1. Ca5Sn3Br (C2/m): DFT (r2SCAN) first-neighbor distance r(Ca–Br) 2.93 Å, shortest Sn–Sn distance 3.11 Å, first-neighbor distance r(Ca–Sn) 3.14 Å
2. CuCdNp2O8 (Cmmm, No. 65): DFT (r2SCAN) first-neighbor distance r(Np–O) 1.90 Å, first-neighbor distance r(Cu–O) 1.97 Å, first-neighbor distance r(Cd–O) 2.11 Å
3. Zr10Ir3Pt3 (P-62m, No. 189): DFT (r2SCAN) shortest Zr–Zr distance 2.68 Å, first-neighbor distance r(Zr–Ir) 2.81 Å, first-neighbor distance r(Zr–Pt) 2.84 Å
4. MoNiIr2 (Pmmn, No. 59): DFT (r2SCAN) first-neighbor distance r(Mo–Ir) 2.63 Å, first-neighbor distance r(Ni–Ir) 2.63 Å